DFT-PBEsol predicts that AuCu3-type YSn3 (Pm-3m) (remark: without LO-TO splitting) has a highest Γ-point phonon frequency of 152 cm⁻¹. DFT-PBE gives silicon carbide (#166) a ρ_calc of 3.13 g/cc, a decomposition energy ΔE_d (compound minus competing phases) of 71 meV atom⁻¹ and a cohesive energy per atom of 6.34 eV atom⁻¹. As measured, SiC (phase not stated) has a density of 3.21 g/cm³ (pore-free) and a cohesive energy of 1180 kJ/mol. MACE-MPA-0 (machine-learned potential) gives AlB2N2P (#119) a bulk modulus B of 156 GPa. optB88-vdW gives a 2D sheet of titanium diselenide an electronic DOS in a window of about ±0.2 eV centered on the Fermi energy of 0.226 states/eV per atom.